1. tetragonal W2Ti in #139: r²SCAN field gradient Vzz (Ti) -0.60 ×10²¹ V/m², field gradient's asymmetry (Ti) 0.00, quadrupole coupling size (Ti) 3.58 MHz, highest NQR line (Ti) 0.767 MHz, field gradient Vzz (W) 2.52 ×10²¹ V/m², field gradient's asymmetry (W) 0.00
2. orthorhombic Mn2CsSbBr2 in #16: r²SCAN net magnetic moment 0.00 μB/atom
3. triclinic CsK4BaMg8Ga8(NO)F48·2H2O in #1, start: HSE06: GW (G₀W₀@HSE06) computed band gap 6.82 eV
4. monoclinic Sn8Rh4LaCa3 in #8, at p = 2 GPa: GGA-PBEsol density of states within about 0.4 eV of the Fermi level 0.396 states/eV per atom
5. K4PtP2S8 in P-1: GGA-PBEsol volume 25.8 Å³/atom
6. hexagonal InPtLa in #189: PBEsol + SOC phonon energy below which half of the resistivity at 77 K lies 9.9 meV
7. monoclinic Bi3Pt2Sb in #4: r2SCAN+rVV10 field gradient Vzz (Sb) 5.30 ×10²¹ V/m², field gradient's asymmetry (Sb) 0.33, quadrupole coupling size (Sb) 69.6 MHz, highest NQR line (Sb) 20.5 MHz
8. tetragonal Pd7SbP2 in #139: r²SCAN states at Fermi level with spin-orbit coupling 0.49 per eV per atom
9. triclinic IrMnCuO6 in #2: r2SCAN+U energy above hull 65 meV/atom, density 7.21 g/cm³, formation energy with spin-orbit coupling -1.097 eV/atom
10. orthorhombic NaGe3AsP2 in #26: r²SCAN hole mass (along c) 0.51 m_e, hole mass (along b) 1.2 m_e, hole mass (along a) 1.3 m_e
11. Y2Ta4Al3N3 in C2/c: r²SCAN formation energy -0.94 eV/atom
12. monoclinic V3SnO9 in #9: r2SCAN+U and HSE06 largest longitudinal e 0.12 C/m², largest longitudinal d 2.2 pC/N, largest shear d 2.4 pC/N, size of hydrostatic d 1.8 pC/N, largest longitudinal g 29.7 mV m/N, largest thickness coupling k2 0.3 %
13. GaAl3PAs3 in Amm2, +3% biaxial strain in the (001) plane: r²SCAN longest distance from As to its first shell of neighbours 2.491 Å, strain normal to the (001) plane -2.878 %
14. GeSiS4 in I-4, Al on Si's site: r2SCAN with HSE06 band edges (remark: further charges may be stable) transition level above valence band (0/-1) 0.90 eV, transition level below conduction band (0/-1) 2.68 eV
15. ZrTl in P4/mmm: r²SCAN states at the Fermi level 0.58 per eV per atom
16. HgCd5O6 in C2/m, neutral Cd vacancy, site 2d at 0 0.5 0.5, Cd-rich: r²SCAN formation energy 4.07 eV